Calculations on a (0 0 1)-oriented MgZn3S4 surface (space group I-42m) (terminated by half a layer of Zn, with 2 S beneath, from the bulk band edges) with hybrid DFT (HSE06) yield a surface ionization energy of 6.51 eV.

With DFT (r2SCAN), we obtain for a (10-10)-oriented La3MgAlS7 surface (space group P6_3) (S-terminated, with S and La beneath, from the bulk band edges) a surface ionization energy of 6.13 eV.

With hybrid DFT (HSE06), we obtain for a (1 1 0)-oriented melilite-type Sr2MnSi2O7 surface (SiO-terminated, with 2 O beneath, from the bulk band edges) a surface ionization energy of 5.64 eV.

Calculations on the (001) surface of SrCuSbOSe2 (space group P21/m) (ending in Cu over Se, from the bulk band edges) with hybrid DFT (HSE06) yield a surface ionization energy of 5.46 eV.

Calculations on a (0 0 1)-oriented Y2HfO5 surface (space group Cmcm) (d_slab = 10.8 Å) with DFT (r2SCAN) yield a surface ionization energy of 4.70 eV.

With hybrid DFT (HSE06), we obtain for the (211) surface of Zn4P6N12Te (space group I-43m) (ending in half a plane of N over N, from the bulk band edges) a surface ionization energy of 7.29 eV.

With DFT (r2SCAN), we obtain for a (0 1 0)-oriented Mg2HgSe3 surface (space group Cc) (d_slab = 6.4 Å) a surface ionization energy of 6.17 eV.

With r2SCAN+rVV10, we obtain for a (0 0 1)-oriented Sn2Te5 surface (space group C2/m) (terminated by half a layer of Te, with Te and Sn beneath, from the bulk band edges) a surface ionization energy of 4.69 eV.

With DFT (r2SCAN), we obtain for a (1 1 0)-oriented Mg3Nb2O8 surface (space group Cmce) (O-terminated, with half a layer of O and MgNbO beneath, from the bulk band edges) a surface ionization energy of 8.41 eV.

Calculations on a (1 1 1)-oriented Sr(SCN)2 surface (space group C2/c) (S-terminated, with C beneath, from the bulk band edges) with hybrid DFT (HSE06) yield a surface ionization energy of 7.15 eV.

With r2SCAN+rVV10, we obtain for the (001) surface of PbF4 (space group I4/mmm) a surface ionization energy of 11.22 eV.

With DFT (r2SCAN), we obtain for a (0 0 1)-oriented Li3RhH6 surface (space group Pnma) (H-terminated, with Li, 2 H and Rh beneath, from the bulk band edges) a surface ionization energy of 5.87 eV.

With hybrid DFT (HSE06), we obtain for the (100) surface of Ge7Si9 (space group Pm) (ending in Ge3Si over GeSi3, from the bulk band edges) a surface ionization energy of 5.05 eV.

Calculations on the (100) surface of Ba2HfSe4 (space group I4/mmm) (10.2 Å film) with DFT (PBEsol) yield a surface ionization energy of 4.57 eV.

With DFT (r2SCAN), we obtain for a (0 0 1)-oriented Na10Ni7Al12O36 surface (space group C2/m) a surface ionization energy of 1.59 eV.

Calculations on a (0 1 0)-oriented Ba2HfOS3 surface (space group Immm) (d_slab = 7.5 Å) with r2SCAN+D3(BJ) yield a surface ionization energy of 3.99 eV.

With r2SCAN+SOC, we obtain for a (1 1 0)-oriented In6HgTe4 surface (space group P-1) (d_slab = 4.0 Å) a surface ionization energy of 4.81 eV.

Calculations on a (1 1 -1)-oriented Tl4Si5O12 surface (space group C2/c) (terminated by Tl (out of TlSi), with O, O, 2 O, Si (out of TlSi) and Tl beneath, from the bulk band edges) with hybrid DFT (HSE06) yield a surface ionization energy of 6.23 eV.

With r2SCAN+rVV10, we obtain for a (0001)-oriented Ga2AsTe surface (space group P-3m1) a surface ionization energy of 4.89 eV.

Calculations on a (1 0 0)-oriented Sr3Zr2O7 surface (space group Cmcm) with DFT (r2SCAN) yield a surface ionization energy of 4.33 eV.

Calculations on a (0 0 1)-oriented La4Cu6MnS10 surface (space group P-1) (terminated by half a layer of S, with Cu beneath, from the bulk band edges) with DFT (r2SCAN) yield a surface ionization energy of 5.16 eV.

With hybrid DFT (HSE06), we obtain for a (0001)-oriented Mg3V2O8 surface (space group R-3m) (d_slab = 4.6 Å) a surface ionization energy of 4.42 eV.

With hybrid DFT (HSE06), we obtain for the (0 0 1) surface plane of Nb(S2)(P2S6) (space group Cmce) (S-terminated, with 2 S beneath, from the bulk band edges) a surface ionization energy of 5.98 eV.

Calculations on the (210) surface of CuZn2GaS4 (space group P2221) with DFT (r2SCAN) yield a surface ionization energy of 5.40 eV.

Calculations on a (1 1 0)-oriented Be2SnSiAs4 surface (space group I-4) (As-terminated, with BeSi beneath, from the bulk band edges) with hybrid DFT (HSE06) yield a surface ionization energy of 5.48 eV.

Calculations on a (11-20)-oriented Ga2CrVO6 surface (space group R3) (O-terminated, with 2 O beneath, from the bulk band edges) with hybrid DFT (HSE06) yield a surface ionization energy of 6.81 eV.

Calculations on a (11-20)-oriented AlSi3C3N surface (space group P3m1) with DFT (r2SCAN) yield a surface ionization energy of 5.06 eV.

With rVV10, we obtain for an isolated sheet of InAlS3 (space group Cmc2_1) (1 ML) a surface ionization energy of 7.00 eV.

With HISS, we obtain for a (1 1 0)-oriented Pb3Sn2SeTe4 surface (space group I4/mmm) (d_slab = 9.5 Å) a surface ionization energy of 4.60 eV.

With r2SCAN+rVV10, we obtain for a (1 0 0)-oriented AlNb4Te4Se4 surface (space group F-43m) (Te2Se-terminated, with Se beneath, from the bulk band edges) a surface ionization energy of 5.34 eV.

Calculations on a (0 0 1)-oriented KCuNpS3 surface (space group Cmcm) (S-terminated, with Np beneath, from the bulk band edges) with DFT (r2SCAN) yield a surface ionization energy of 5.31 eV.

With r2SCAN+rVV10, we obtain for a (0001)-oriented MoSe2 surface (space group P-6m2) (Se-terminated, with Mo beneath, from the bulk band edges) a surface ionization energy of 5.43 eV.